## Ge3Si5 (No. 160)
SevenNet-0 (machine-learned potential) results
unit cell volume (hexagonal axes): 515.2 Å³
number of formula units Z: 3

## B2ClLaO4 (No. 2)
r²SCAN results
unit cell volume: 216.5 Å³
number of atoms in the cell: 16

## Hf5Se8 (C2/m)
PBEsol results
unit cell volume (Z = 2): 588.1 Å³
volume per atom: 22.62 Å³

## Au3La4Ru (No. 6)
r²SCAN results
unit cell volume (8 atoms): 214.5 Å³

## AlCuO8W2 (No. 15)
PET-OMat-S (machine-learned potential) results
unit cell volume: 523.9 Å³
number of atoms in the cell: 48

## SrMn2P2 (P-3m1)
r²SCAN results
unit cell volume (Z = 1): 105.8 Å³

## RuCuZnSn (F-43m)
MACE-MPA-0 (machine-learned potential) results
unit cell volume (Z = 4): 240.9 Å³
volume per atom: 15.05 Å³

## CaLaS2 (P4/mmm)
r²SCAN results
unit cell volume (4 atoms): 97.97 Å³
volume per atom: 24.49 Å³

## AsBIn3P3 (No. 160)
r2SCAN+D3(BJ)-ATM results
unit cell volume (hexagonal axes): 544.5 Å³
number of formula units Z: 3

## Pd3B (Pnma)
r²SCAN results
unit cell volume (16 atoms): 203.4 Å³

## Cu2MnZn (No. 123)
MACE-MPA-0 (machine-learned potential) results
remark: doubtful: it relaxed to a cell whose proportions differ from the given one's by over 8%
unit cell volume: 52.60 Å³
number of atoms in the cell: 4

## S2SbY4 (No. 63)
r²SCAN results
unit cell volume (28 atoms): 694.1 Å³
volume per atom: 24.79 Å³

## Cu15Ni (No. 187)
r²SCAN results
unit cell volume (16 atoms): 182.1 Å³

## BaNaNbO6Zr (No. 216)
PBEsol results
unit cell volume: 540.4 Å³
number of atoms in the cell: 40
volume per atom: 13.51 Å³

## AuSbSn (No. 129)
PBEsol results
unit cell volume: 151.6 Å³
number of formula units Z: 2
volume per atom: 25.27 Å³

## K3O9Os2Sc (No. 164)
r²SCAN results
unit cell volume: 183.9 Å³
number of atoms in the cell: 15